Calculated properties

MS0 gives MgPd₂Zn (P4/mmm, No. 123) (P4/mmm ordering, 67% unlike pairs) (remark: doubtful: it includes the strain energy of another functional's geometry) an E − E(Fm3̄m ordering) of -15.92 meV per atom.